Formula & Symmetry & Method & Result \\
\hline
HgCr2Se4 & Fd-3m & RPBE & unit cell volume (56 atoms) 1340 Å³; volume per atom 23.93 Å³ \\
SmOBr & P4/nmm & DFT (PBE) & unit cell volume (Z = 2) 145.0 Å³; volume per atom 24.16 Å³ \\
SrAu$_2$(SO$_4$)$_4$ & C2/c & r²SCAN+rVV10 & unit cell volume (92 atoms) 1409 Å³ \\
Li$_6$S$_2$Se & I4/mmm & optB88-vdW & unit cell volume 291.2 Å³; number of atoms in the cell 18 \\
MgBeSiS$_4$ & I-4 & r²SCAN+rVV10 & unit cell volume 275.9 Å³; number of atoms in the cell 14 \\
AgInW$_2$O$_8$ & P2/c & r2SCAN meta-GGA & unit cell volume (24 atoms) 303.5 Å³ \\
ZrNi$_3$ & Fmmm & HSE06 hybrid DFT & unit cell volume (16 atoms) 205.0 Å³ \\
otavite (CdCO3) & R-3c & SevenNet-0+D3(BJ) (machine-learned potential) & unit cell volume (hexagonal axes) 351.9 Å³; number of formula units Z 6; volume per atom 11.73 Å³ \\
BaCaPt2Zn2 & P-3m1 & r2SCAN meta-GGA & unit cell volume 138.7 Å³; number of atoms in the cell 6 \\
IrCu$_8$ & I4/mmm & HSE06 hybrid DFT & unit cell volume (18 atoms) 219.8 Å³ \\
InBSb$_2$ & R3m & PET-OMAD-S (machine-learned potential) & unit cell volume (hexagonal axes) 301.8 Å³; number of formula units Z 3 \\
Cu$_3$Sn & Pm-3m & r2SCAN meta-GGA & unit cell volume 56.20 Å³; number of atoms in the cell 4 \\
FeB-type TiSi & - & DFT (PBEsol) & unit cell volume (8 atoms) 116.0 Å³; volume per atom 14.50 Å³ \\
ThCuSi & P6$_3$/mmc & r2SCAN meta-GGA & unit cell volume 121.4 Å³; number of formula units Z 2 \\
TiV$_5$Pt$_2$ & P-4m2 & r2SCAN meta-GGA & unit cell volume 112.0 Å³; number of formula units Z 1 \\
Y$_3$Pd$_2$Cu & P4/mmm & r²SCAN+SOC & unit cell volume (Z = 1) 127.2 Å³ \\